Calculated properties

compound	symmetry	case	functional	remark	result
Ru4Ga3Sn	P4/mmm	-	DFT-r2SCAN	-	field gradient Vzz (Ru) -0.41 ×10²¹ V/m²; field gradient's asymmetry (Ru) 0.01; quadrupole coupling size (Ru) 4.59 MHz; highest NQR line (Ru) 1.38 MHz; field gradient Vzz (Sn) 0.27 ×10²¹ V/m²; field gradient's asymmetry (Sn) 0.00
Ti8Co2ZnC8	I4/mmm	double counting: fixed, bands: r2scan, kelvin: 600	r2SCAN+DMFT at 600 K with a fixed double counting, paramagnetic	-	paramagnet's gap by DMFT 0.0 eV; mass enhancement by DMFT 1.49; electronic heat capacity coefficient γ by DMFT, per formula unit 20.9 mJ/(mol K²); paramagnet's largest lasting local moment along one axis by DMFT 0.43 μB; largest instantaneous local moment along one axis by DMFT 1.49 μB
MgCd3STe3	Pm	-	PET-MAD-S 1.6+D3(BJ) (machine-learned potential)	-	formation energy -0.74 eV per atom
RbNaAuAs	P21/m	-	r2SCAN+rVV10	-	quadrupole coupling size (Na) 1.40 MHz; highest NQR line (Na) 0.712 MHz; field gradient Vzz (As) -9.15 ×10²¹ V/m²; field gradient's asymmetry (As) 0.35; quadrupole coupling size (As) 68.8 MHz; highest NQR line (As) 35.1 MHz
TbCuPb	P63mc	-	r2SCAN+SOC	The undoped crystal's own electrons and holes change the coefficient by 10 μV/K or more up to 10²⁰ per cm³ at 300 K, up to 10²⁰ at 600 K and up to 10²¹ at 900 K, and the second set's often at heavier doping and lower temperature too. Those values, of which some even have their sign reversed, hang on the overlap, and on giving electrons and holes the same relaxation time. r2SCAN can close a real gap. In the DFT code and without spin-orbit coupling, HSE06 gives these bands no gap	undoped conductivity over relaxation time (a, 300 K) 87 ×10¹⁸ per Ω m s; undoped conductivity over relaxation time (a, 600 K) 87 ×10¹⁸ per Ω m s; undoped conductivity over relaxation time (a, 900 K) 87 ×10¹⁸ per Ω m s; undoped conductivity over relaxation time (c, 300 K) 30 ×10¹⁸ per Ω m s; undoped conductivity over relaxation time (c, 600 K) 32 ×10¹⁸ per Ω m s; undoped conductivity over relaxation time (c, 900 K) 34 ×10¹⁸ per Ω m s
Y3Mg3ZnGa2	P-62m	-	DFT-r2SCAN	-	field gradient Vzz (Zn) -0.04 ×10²¹ V/m²; field gradient Vzz (Ga) -4.35 ×10²¹ V/m²; field gradient's asymmetry (Ga) 0.00; quadrupole coupling size (Ga) 18.0 MHz; highest NQR line (Ga) 9.00 MHz
LiMgH3	R3c	-	M08-SO	-	calculated smallest direct gap 8.020 eV
Sc2NbC2	R-3m	-	DFT-r2SCAN	metallic, and in good metals electrons carry most of the heat	bulk over shear modulus 2.78; longitudinal sound speed 6.39 km/s; transverse sound speed 3.15 km/s; mean sound speed 3.54 km/s; Debye temperature 430 K; minimum lattice thermal conductivity 1.2 W/(m K)
amorphous SiO2/HfO2 stack with a layer of rubidium oxide	-	-	DFT-r2SCAN	a learned potential made the glass	threshold shift -2.17 V; added thickness 2.87 Å; energy per cation from its crystalline oxide -1.72 eV
BaAu5Ga2	Pnma	-	DFT-r2SCAN	-	states at the Fermi level per eV per atom of its element (Ba 5d) 0.37; states at the Fermi level per eV per atom of its element (Au 5d) 0.074; states at the Fermi level per eV per atom of its element (Ga 4s) 0.071; states at the Fermi level per eV per atom of its element (Ga 4p) 0.49
CuHg2InS4	Pmn21	Sn on In's site, in the growth that favours it most	r2SCAN with HSE06 band edges	-	formation energy with Fermi level at valence band top (charge +1) -0.46 eV; formation energy with Fermi level at valence band top (charge 0) 0.26 eV
Hf2CAs	R3m	-	DFT-r2SCAN	-	states at the Fermi level 0.46 per eV per atom